Computed values

| Compound | Space group | System | Method | Remark | Result |
|---|---|---|---|---|---|
| orthorhombic V5WMo2 | Pbam | - | r²SCAN | - | real dielectric function ε_1(633 nm) -4.3; Im(ε) at 633 nm 32 |
| Sc2CuAg | P4/mmm | - | r²SCAN | - | absolute value of the nuclear quadrupole coupling constant of copper 4.00 MHz; Cu NQR frequency ν_NQR (highest line) 2.00 MHz; electric field gradient (EFG) V_zz at silver nuclei -2.08 ×10²¹ V/m²; Ag quadrupolar asymmetry parameter η_Q 0.00 |
| monoclinic K2Fe(CO3)(PO4) | P21/m | - | HSE | - | theoretical minimum direct band gap 3.51 eV |
| tetragonal Sr4SeS3 | P4/mmm | at 300 K | r2SCAN+rVV10 | - | cutoff frequency for 50% of the phonon heat transport in 100 nm grains 82 1/cm; cutoff frequency for 90% of the phonon heat transport in 100 nm grains 139 1/cm |
| orthorhombic Y2Zn2In | Cmmm | - | r²SCAN | - | cell volume per atom 23 A^3/atom |
| Sc2GaN | R-3m | - | r²SCAN | - | C11 232 GPa; C12 63.4 GPa; C13 62.3 GPa; C33 218 GPa; C44 78.6 GPa; C14 27.8 GPa |
| monoclinic CaSi2O5 | - | - | r²SCAN | - | orientation-averaged shear modulus G 76.6 GPa; effective isotropic Young modulus Y 201 GPa; isotropic transverse contraction ratio 0.315; C11 276 GPa; C12 92.0 GPa; C13 95.8 GPa |
| hexagonal PtAlO2 | P63/mmc | - | r²SCAN | - | Fermi-level DOS projected onto Pt 5d orbitals (per eV per Pt atom) 0.42; Fermi-level DOS projected onto Al 3p orbitals (per eV per Al atom) 0.002; Fermi-level DOS projected onto O 2p orbitals (per eV per O atom) 0.008 |
| YScAu2Ga2 | P-3m1 | - | r²SCAN | - | minimum Au–Ga interatomic distance 2.56 Å; minimum Sc–Ga interatomic distance 2.96 Å; minimum Y–Au interatomic distance 3.20 Å |
| ZrTaN | P4/nmm | - | PBEsol + spin-orbit coupling | - | Drude plasma frequency 5.1 eV; rms Fermi velocity √⟨v_F²⟩ 0.53 ×10⁶ m/s; D(E_F) including both spins 0.49 per eV per atom; electron–phonon mass-enhancement parameter λ 0.47; transport e-ph coupling strength (λ_tr) 0.61; phonon energy at 50% of the integrated transport EPC strength λ_tr 23 meV |
| BaCuAgSb2 | I-4m2 | - | r2SCAN+rVV10 | - | ħω_p (intraband, unscreened) 2.61 eV; lowest plasmon excitation energy 11.90 eV; percentage of solar radiation absorbed by an opaque slab 53 %; luminous transmittance of a 10 nm thick film 29 %; hyperbolic bandwidth 0.00 eV; mean imaginary part of the interband dielectric function from 800 to 2500 nm 17 |
| tetragonal BaLa2PdO5 | P4/mbm | K-on-Ba substitution (K_Ba) | r2SCAN with HSE06 band edges | further charges may be stable | emission FWHM at 300 K for electron capture in charge state 0 0.55 eV |